Within r2SCAN+rVV10, amorphous Zn₀.₄Sn₀.₂₃Al₀.₂₁In₀.₁₆O₁.₄₁₅ (remark: a learned potential made the glass; this method failed its lab check; its conductivities tend to be low) is found to have an Allen-Feldman thermal conductivity at 100 K of 0.431 W/mK, an Allen-Feldman thermal conductivity at 150 K of 0.577 W/mK, an Allen-Feldman thermal conductivity at 200 K of 0.679 W/mK, an Allen-Feldman thermal conductivity at 250 K of 0.751 W/mK, an Allen-Feldman thermal conductivity at 400 K of 0.864 W/mK and an Allen-Feldman thermal conductivity at 500 K of 0.898 W/mK.
amorphous Zr₀.₆₆Ti₀.₃₄O₂ was studied in r2SCAN+rVV10 (remark: a learned potential made the glass; this method failed its lab check; its conductivities tend to be low), where its Allen-Feldman thermal conductivity at 600 K equals 1.25 W/mK.
Within r2SCAN+rVV10, amorphous B₀.₇N₀.₃ (3.190 g/cc) (remark: a learned potential made the glass; the glass is under strong stress; this method failed its lab check; its conductivities tend to be low) is found to have an Allen-Feldman thermal conductivity at 600 K of 3.34 W/mK.
amorphous C–H (95 at.% C and 5 at.% H, 3.186 g/cc) was studied in r2SCAN+rVV10 (remark: a learned potential made the glass; the glass is under strong stress; this method failed its lab check; its conductivities tend to be low), where its Allen-Feldman thermal conductivity at 100 K equals 0.444 W/mK, its Allen-Feldman thermal conductivity at 150 K equals 0.908 W/mK, its Allen-Feldman thermal conductivity at 200 K equals 1.42 W/mK, its Allen-Feldman thermal conductivity at 250 K equals 1.90 W/mK, its Allen-Feldman thermal conductivity at 400 K equals 3.02 W/mK and its Allen-Feldman thermal conductivity at 500 K equals 3.47 W/mK.
Within r2SCAN+rVV10, amorphous Si₀.₅₂Li₀.₂₃B₀.₁₆La₀.₀₉O₁.₅₃ (remark: a learned potential made the glass; this method failed its lab check; its conductivities tend to be low) is found to have an Allen-Feldman thermal conductivity at 600 K of 0.922 W/mK.
amorphous Sb₅₂Sn₁₂Te₃₆ was studied in r2SCAN+rVV10 (remark: a learned potential made the glass; this method failed its lab check; its conductivities tend to be low), where its Allen-Feldman thermal conductivity at 600 K equals 0.186 W/mK.
amorphous Si–C–N–H (46 at.% Si, 14 at.% C, 13 at.% N and 27 at.% H, 2.032 g/cc) was studied in r2SCAN+rVV10 (remark: a learned potential made the glass; this method failed its lab check; its conductivities tend to be low), where its Allen-Feldman thermal conductivity at 600 K equals 0.671 W/mK.
amorphous Si₀.₇₄Sr₀.₂₆O₁.₇₄ was studied in r2SCAN+rVV10 (remark: a learned potential made the glass; this method failed its lab check; its conductivities tend to be low), where its Allen-Feldman thermal conductivity at 100 K equals 0.370 W/mK, its Allen-Feldman thermal conductivity at 150 K equals 0.490 W/mK, its Allen-Feldman thermal conductivity at 200 K equals 0.575 W/mK, its Allen-Feldman thermal conductivity at 250 K equals 0.636 W/mK, its Allen-Feldman thermal conductivity at 400 K equals 0.751 W/mK and its Allen-Feldman thermal conductivity at 500 K equals 0.794 W/mK.
amorphous Sb26Te74 was studied in r2SCAN+rVV10 (remark: a learned potential made the glass; this method failed its lab check; its conductivities tend to be low), where its Allen-Feldman thermal conductivity at 600 K equals 0.166 W/mK.
Within r2SCAN+rVV10, amorphous Ge₁₁Sb₄₃Se₂₅Te₂₁ (remark: a learned potential made the glass; this method failed its lab check; its conductivities tend to be low) is found to have an Allen-Feldman thermal conductivity at 100 K of 0.147 W/mK, an Allen-Feldman thermal conductivity at 150 K of 0.154 W/mK, an Allen-Feldman thermal conductivity at 200 K of 0.156 W/mK, an Allen-Feldman thermal conductivity at 250 K of 0.157 W/mK, an Allen-Feldman thermal conductivity at 400 K of 0.159 W/mK and an Allen-Feldman thermal conductivity at 500 K of 0.159 W/mK.
Within r2SCAN+rVV10, amorphous As17Sb13Se44Te26 (remark: a learned potential made the glass; this method failed its lab check; its conductivities tend to be low) is found to have an Allen-Feldman thermal conductivity at 600 K of 0.150 W/mK.
Within r2SCAN+rVV10, amorphous Hf64Lu36 oxide (remark: a learned potential made the glass; this method failed its lab check; its conductivities tend to be low) is found to have an Allen-Feldman thermal conductivity at 600 K of 0.934 W/mK.
amorphous Sn₀.₅₈Al₀.₂₃In₀.₁₉O₁.₇₉ was studied in r2SCAN+rVV10 (remark: a learned potential made the glass; this method failed its lab check; its conductivities tend to be low), where its Allen-Feldman thermal conductivity at 600 K equals 0.973 W/mK.
amorphous Zn₀.₇Zr₀.₂₂In₀.₀₈O₁.₂₆ was studied in r2SCAN+rVV10 (remark: a learned potential made the glass; this method failed its lab check; its conductivities tend to be low), where its Allen-Feldman thermal conductivity at 600 K equals 0.955 W/mK.
amorphous Sb₃₈Se₆₂ was studied in r2SCAN+rVV10 (remark: a learned potential made the glass; this method failed its lab check; its conductivities tend to be low), where its Allen-Feldman thermal conductivity at 100 K equals 0.162 W/mK, its Allen-Feldman thermal conductivity at 150 K equals 0.173 W/mK, its Allen-Feldman thermal conductivity at 200 K equals 0.178 W/mK, its Allen-Feldman thermal conductivity at 250 K equals 0.180 W/mK, its Allen-Feldman thermal conductivity at 400 K equals 0.183 W/mK and its Allen-Feldman thermal conductivity at 500 K equals 0.183 W/mK.
amorphous Si77Ti23 oxide was studied in r2SCAN+rVV10 (remark: a learned potential made the glass; this method failed its lab check; its conductivities tend to be low), where its Allen-Feldman thermal conductivity at 100 K equals 0.448 W/mK, its Allen-Feldman thermal conductivity at 150 K equals 0.614 W/mK, its Allen-Feldman thermal conductivity at 200 K equals 0.727 W/mK, its Allen-Feldman thermal conductivity at 250 K equals 0.809 W/mK, its Allen-Feldman thermal conductivity at 400 K equals 0.955 W/mK and its Allen-Feldman thermal conductivity at 500 K equals 1.01 W/mK.
Within r2SCAN+rVV10, amorphous C–H (65 at.% C and 35 at.% H, 1.858 g/cc) (remark: a learned potential made the glass; this method failed its lab check; its conductivities tend to be low) is found to have an Allen-Feldman thermal conductivity at 100 K of 0.362 W/mK, an Allen-Feldman thermal conductivity at 150 K of 0.572 W/mK, an Allen-Feldman thermal conductivity at 200 K of 0.758 W/mK, an Allen-Feldman thermal conductivity at 250 K of 0.917 W/mK, an Allen-Feldman thermal conductivity at 400 K of 1.25 W/mK and an Allen-Feldman thermal conductivity at 500 K of 1.39 W/mK.
Within r2SCAN+rVV10, amorphous Si₀.₆₂Na₀.₂Li₀.₁₈O₁.₄₃ (remark: a learned potential made the glass; this method failed its lab check; its conductivities tend to be low) is found to have an Allen-Feldman thermal conductivity at 100 K of 0.436 W/mK, an Allen-Feldman thermal conductivity at 150 K of 0.601 W/mK, an Allen-Feldman thermal conductivity at 200 K of 0.714 W/mK, an Allen-Feldman thermal conductivity at 250 K of 0.795 W/mK, an Allen-Feldman thermal conductivity at 400 K of 0.937 W/mK and an Allen-Feldman thermal conductivity at 500 K of 0.989 W/mK.
Within r2SCAN+rVV10, amorphous Ge₂₉Si₉Sn₁₂Te₅₀ (remark: a learned potential made the glass; this method failed its lab check; its conductivities tend to be low) is found to have an Allen-Feldman thermal conductivity at 100 K of 0.144 W/mK, an Allen-Feldman thermal conductivity at 150 K of 0.150 W/mK, an Allen-Feldman thermal conductivity at 200 K of 0.152 W/mK, an Allen-Feldman thermal conductivity at 250 K of 0.154 W/mK, an Allen-Feldman thermal conductivity at 400 K of 0.155 W/mK and an Allen-Feldman thermal conductivity at 500 K of 0.155 W/mK.
Within r2SCAN+rVV10, amorphous As₅Ge₁₉In₁₆Se₆₀ (remark: a learned potential made the glass; this method failed its lab check; its conductivities tend to be low) is found to have an Allen-Feldman thermal conductivity at 100 K of 0.156 W/mK, an Allen-Feldman thermal conductivity at 150 K of 0.168 W/mK, an Allen-Feldman thermal conductivity at 200 K of 0.173 W/mK, an Allen-Feldman thermal conductivity at 250 K of 0.175 W/mK, an Allen-Feldman thermal conductivity at 400 K of 0.178 W/mK and an Allen-Feldman thermal conductivity at 500 K of 0.179 W/mK.
amorphous Si₀.₅₇Al₀.₁₆Mg₀.₁₆Sr₀.₁₁O₁.₆₅ was studied in r2SCAN+rVV10 (remark: a learned potential made the glass; this method failed its lab check; its conductivities tend to be low), where its Allen-Feldman thermal conductivity at 100 K equals 0.446 W/mK, its Allen-Feldman thermal conductivity at 150 K equals 0.623 W/mK, its Allen-Feldman thermal conductivity at 200 K equals 0.747 W/mK, its Allen-Feldman thermal conductivity at 250 K equals 0.835 W/mK, its Allen-Feldman thermal conductivity at 400 K equals 0.985 W/mK and its Allen-Feldman thermal conductivity at 500 K equals 1.04 W/mK.
amorphous Si–H (74 at.% Si and 26 at.% H, 2.272 g/cc) was studied in r2SCAN+rVV10 (remark: a learned potential made the glass; this method failed its lab check; its conductivities tend to be low), where its Allen-Feldman thermal conductivity at 100 K equals 0.362 W/mK, its Allen-Feldman thermal conductivity at 150 K equals 0.465 W/mK, its Allen-Feldman thermal conductivity at 200 K equals 0.528 W/mK, its Allen-Feldman thermal conductivity at 250 K equals 0.568 W/mK, its Allen-Feldman thermal conductivity at 400 K equals 0.625 W/mK and its Allen-Feldman thermal conductivity at 500 K equals 0.641 W/mK.
amorphous B₀.₆₇Si₀.₂₄N₀.₀₉ (2.292 g/cc) was studied in r2SCAN+rVV10 (remark: a learned potential made the glass; this method failed its lab check; its conductivities tend to be low), where its Allen-Feldman thermal conductivity at 100 K equals 0.416 W/mK, its Allen-Feldman thermal conductivity at 150 K equals 0.639 W/mK, its Allen-Feldman thermal conductivity at 200 K equals 0.799 W/mK, its Allen-Feldman thermal conductivity at 250 K equals 0.911 W/mK, its Allen-Feldman thermal conductivity at 400 K equals 1.09 W/mK and its Allen-Feldman thermal conductivity at 500 K equals 1.14 W/mK.
Within r2SCAN+rVV10, amorphous Ag₁₀As₁₇S₇₃ (remark: a learned potential made the glass; this method failed its lab check; its conductivities tend to be low) is found to have an Allen-Feldman thermal conductivity at 600 K of 0.187 W/mK.